Calculated properties

Al1 Pd9 Sn2 (space group P4/mmm, no. 123) | r2SCAN | heat of formation -0.53 eV atom⁻¹
Mg2ScTaO6 (space group R3) | r2SCAN | heat of formation -3.27 eV atom⁻¹
As3 Ba2 (space group P21/c, no. 14) | r²SCAN+rVV10 | heat of formation -1.14 eV atom⁻¹
Hf3 S2 Se3 Te1 (space group P3m1, no. 156) | r²SCAN+rVV10 | heat of formation -1.55 eV atom⁻¹
C1 N2 Nb1 Ti2 (space group Amm2, no. 38) | r2SCAN | heat of formation -1.03 eV atom⁻¹
Al6 O10 (space group P-1, no. 2) | r2SCAN | heat of formation -3.00 eV atom⁻¹
Ca1 Cd2 Se4 Zn1 (space group R3m, no. 160) | PBEsol | heat of formation -0.83 eV atom⁻¹
Hf1 S2 Se2 V1 (space group C2/m, no. 12) | rev-vdW-DF2 (remark: doubtful: it includes the strain energy of another functional's geometry) | heat of formation -1.15 eV atom⁻¹
Nb2Ru (space group I4/mmm) | RPA@r²SCAN | heat of formation -0.21 eV atom⁻¹
EuHI (space group P4/nmm) | r²SCAN+rVV10 | heat of formation -1.35 eV atom⁻¹
Au2 Ca1 Ga1 Zn1 (space group I-4m2, no. 119) | r2SCAN | heat of formation -0.56 eV atom⁻¹
La3GdO (space group Pm-3m) | r²SCAN+rVV10 | heat of formation -1.26 eV atom⁻¹